Computed values

intermetallic AuAgPd6In4 (space group P3m1, #156) / mBEEF / density of states N(E) averaged over approximately E_F ± 0.4 eV 0.341 states/eV per atom
Fe4Co2GeSi (space group P-4m2) / r2SCAN meta-GGA / shear modulus μ 90.5 GPa / Young's modulus (Y) 235 GPa / Poisson's ratio 0.30 / crystallographic density D_x 8.23 g/cm³ / bulk modulus (K) 193 GPa / universal anisotropic index 2.2
magnesium mercury beryllium sulfide MgHgBeS3 (space group Imm2, #44), -3% (001) biaxial strain / HSE06 hybrid DFT / frequency of the lowest Γ-point optical mode (negative values denote imaginary frequencies) 36.36 1/cm
intermetallic Hf4Mn3Cu (space group Pmmm, #47) / r²SCAN with spin–orbit coupling / spin contribution to the magnetization 0.50 T
intermetallic AuSn2 (space group I4/mcm, #140) / HSE06 hybrid DFT (remark: doubtful: it relaxed to a cell whose proportions differ from the given one's by over 8%) / frequency of the lowest Γ-point optical mode (negative values denote imaginary frequencies) 22.28 1/cm
intermetallic NdPdBi (space group F-43m, #216), p-type transport / r²SCAN with spin–orbit coupling (remark: The undoped crystal's own electrons and holes change the coefficient by 10 μV/K or more up to 10¹⁹ per cm³ at 300 K, up to 10¹⁹ at 600 K and up to 10²⁰ at 900 K, and the second set's often at heavier doping and lower temperature too. Those values, of which some even have their sign reversed, hang on the gap, and on giving electrons and holes the same relaxation time. In the DFT code and without spin-orbit coupling, HSE06 gives these bands a gap of 0.35 eV) / 900 K Seebeck coefficient when doped to 1e+18 carriers per cubic centimeter -20 μV K⁻¹ / 900 K Seebeck coefficient when doped to 1e+19 carriers per cubic centimeter -2 μV K⁻¹ / 900 K Seebeck coefficient when doped to 1e+20 carriers per cubic centimeter 103 μV K⁻¹
intermetallic MgFeIr4Ga2 (space group P4/mmm, #123) / r²SCAN with spin–orbit coupling / magnetocrystalline anisotropy constant -2.53 MJ/m³ / magnetocrystalline anisotropy (MCA) -1.7 meV per magnetic atom / spin contribution to the magnetization 0.46 T
Au(111) on S-ended Ti2SC(0001) (211 MAX structure) / r²SCAN+rVV10 / interfacial work of separation 1.07 J m⁻² / W_adh (upper limit 2 × metal surface energy) 1.07 J m⁻² / contact angle 97 deg / interfacial separation 2.57 angstrom
SrMn2AsP (space group I4mm, #107) / r2SCAN meta-GGA / mean vibrational wavenumber of the Sr sublattice 88 1/cm / mean vibrational wavenumber of the Mn sublattice 181 1/cm / mean vibrational wavenumber of the As sublattice 153 1/cm / mean vibrational wavenumber of the P sublattice 244 1/cm
rubidium lithium vanadium oxide Rb2LiVO4 (space group Cmc21, #36) / r2SCAN meta-GGA / electron effective mass along c 5.0 m_0 / electron m* (∥ a) 12 m_0 / electron effective mass along b 24 m_0
intermetallic Y3Ir3Zn (space group Cmcm, #63) / r2SCAN meta-GGA / hyperbolic bandwidth 0.00 eV / mean interband ε″ (800–2500 nm) 33
AlSnAsO6 (space group P-31c) / HSE06 hybrid DFT / calculated smallest valence-to-conduction band separation at the same k-point 3.77 eV / calculated band gap with SOC 3.73 eV / calculated min. direct gap (incl. SOC) 3.77 eV